compound	space group	system	theory	calculated band gap [eV]	observed
ordered HgSn0.5Si0.5P2	I-4	-	DFT-HSE06	1.2	-
Rh3HfB	Pm-3m	-	DFT-HSE06	0.0	-
Ga2Ge3Bi5	P21/m	-	r2SCAN+rVV10	0.0	-
AlTa	I41/amd	(1 0 0) facet, 9.8 Å thick film	HSE03	0.0	bulk AlTa (phase not stated): band gap 0 eV (metallic, no gap)